DFT results

PBEsol run on Fe₂OSe (space group No. 65), As_O, 1 in 8 finished: a = 5.723 Å, lattice parameter b = 5.365 Å, c-axis lattice parameter = 3.535 Å, ⟨d⟩ from the doped site to its 4 NNs = 2.216 Å, lattice volume change on a per-atom basis = 2.951 %
r2SCAN run on CsPaB₂O₆ (space group No. 141), no spin finished: average volume per atom = 18 Å^3/atom
GFN1-xTB (tight binding) run on ordered Ga₀.₅Al₀.₅P (space group No. 156) finished: average volume per atom = 22 Å^3/atom
r²SCAN+D4 run on Bi₂LuLaO₆ (space group No. 146) finished: theoretical density = 8.59 g/cc
r²SCAN, from the optical spectrum run on Rh₆CaP₄ (space group No. 187), wavelength: 633, thickness: 10 finished: free-carrier plasma frequency ωp = 2.90 eV
HSE06 run on Hf₃Li₂O₇ (space group No. 4) finished: magnetization M = 0.0 μB per atom
PBEsol run on Al₂CuIr (space group No. 123) finished: theoretical density = 9.800 g/cc, mean NN distance = 2.565 Å, a = 2.963 Å, c-axis lattice parameter = 5.978 Å, mean bond length between the Ir site and its 8 nearest neighbours = 2.590 Å
PET-OMat-S (machine-learned potential) run on AcN (space group P63mc) finished: lowest optical-branch frequency at the BZ center (negative for an imaginary mode) = 61.05 cm-1